hexagonal SnAuLu (P63mc, no. 186) by DFT-PBE -> formation enthalpy -0.73 eV atom⁻¹
trigonal TiHf2Si3 (P-3m1, no. 164) by DFT-PBEsol -> formation enthalpy -0.56 eV atom⁻¹
tetragonal MnTi5Sb2 (I4/mcm, no. 140) by DFT (r2SCAN) -> formation enthalpy -0.45 eV atom⁻¹
Ba5Ta4S15 (C2/m) by r²SCAN+rVV10 -> formation enthalpy -1.77 eV atom⁻¹